r2SCAN run on Mn2CuO4 (space group #141) finished: density = 5.50 g/cm³, energy above competing phases = 23 meV/atom, cohesive energy = 4.81 eV/atom, states at Fermi level = 0.47 per eV per atom [lab value: Mn2CuO4 (Fd-3m): density = 5270 kg/m³, or 5.27 g/cm³]
HSE06 run on Ag2KP (space group #129) finished: calculated least direct gap = 1.23 eV
r²SCAN+rVV10 run on MnCuCs2F6 (space group #139) (remark: the magnetic order is undecided) finished: magnetic moment = 0.40 μB/atom
r²SCAN+rVV10 run on AuRbS (space group #63) finished: density = 6.04 g/cm³, energy above competing phases = -29 meV/atom, cohesive energy = 3.43 eV/atom
r2SCAN run on rhombohedral GeTe, (0001) biaxial strain, ε = -3% finished: lowest optical phonon at the zone centre (negative if imaginary) = 131.7 cm⁻¹
r²SCAN+rVV10 run on AuFe2KTe4 (space group #3) finished: volume = 32.2 Å³/atom
HSE06 run on Li2MnBr4 (space group Cmmm) finished: narrowing of the HSE06 gap on aligning the spins = 0.46 eV, HSE06 gap with parallel spins = 4.35 eV
r²SCAN+rVV10 run on V2WI12 (space group P-31m) finished: volume = 35.6 Å³/atom
r2SCAN run on ZrPbCsF7 (space group #12) finished: formation energy = -3.45 eV/atom
r²SCAN+U run on RuCoO4 (space group #65) finished: volume = 9.5 Å³/atom
HSE06@PBE run on Al3As2Sb (space group #156), (11-20) surface, t_film = 6.3 Å finished: surface electron affinity = 4.75 eV
r²SCAN+rVV10 run on BaC2O4·H2O (space group #12) finished: density = 3.54 g/cm³, energy above competing phases = 40 meV/atom, cohesive energy = 5.39 eV/atom